First-principles data

Compound	Symmetry	System	Method	Electronic heat capacity coefficient γ [mJ/(mol K²)]
BaNiPF	P4/nmm	(001)-plane biaxial strain: -0.8%	PBEsol+DMFT	3.404
Co₂Ir₃NiAl₆ intermetallic	Pm	-	PBEsol+DMFT	20.71
HfRu₄Pt intermetallic	F4̄3m	-	PBEsol+DMFT	28.050
Pt6Ni5P	Immm	(010) surface, 10.4 Å film	PBEsol+DMFT	116.99
VMo₂ intermetallic	I4/mmm	-	PBEsol+DMFT	4.245
TiIrO4	Cmmm	-	PBEsol+DMFT	7.680
PrRhNiSnSb	P4/nmm	-	PBEsol+DMFT	7.270
Au2Ni4In2BC	I4/mmm	-	PBEsol+DMFT	10.53